Computed values

r2SCAN+SOC run on tetragonal Ba2Sr2As2O (I4/mmm, no. 139), holes (remark: The undoped crystal's own electrons and holes change the coefficient by 10 μV/K or more up to 10¹⁸ per cm³ at 900 K, and the second set's often at heavier doping and lower temperature too. Those values hang on the gap, and on giving electrons and holes the same relaxation time. r2SCAN usually makes a gap too narrow. HSE06 gives these bands a gap of 1.07 eV) finished: Seebeck coefficient at 600 K and a carrier concentration of 1e+18 cm⁻³ = 499 μV K⁻¹, Seebeck coefficient at 600 K and a carrier concentration of 1e+19 cm⁻³ = 306 μV K⁻¹, Seebeck coefficient at 600 K and a carrier concentration of 1e+20 cm⁻³ = 146 μV K⁻¹, Seebeck coefficient at 600 K and a carrier concentration of 1e+21 cm⁻³ = 86 μV K⁻¹